DFT results

According to r2SCAN, the silver copper zirconium sulfide AgCuZrS₃ (Cmcm) (remark: elastically unstable) has an elastic stiffness C11 of 150 GPa, an elastic stiffness C12 of 38.9 GPa, an elastic stiffness C13 of 39.4 GPa, an elastic stiffness C22 of 81.2 GPa, an elastic stiffness C23 of 37.1 GPa and an elastic stiffness C33 of 147 GPa. According to r2SCAN shifted to the HSE06 gap, the barium copper oxide Ba₂Cu₃O₆ (P2/m) has a theoretical offset of the absorption onset above the band gap of 0.02 eV, a lowest photon energy with direct absorption coefficient α_dir ≥ 10 μm⁻¹ of 1.86 eV and an ideal solar cell efficiency for a 0.5 μm thick absorber with direct absorption only of 28.3 %.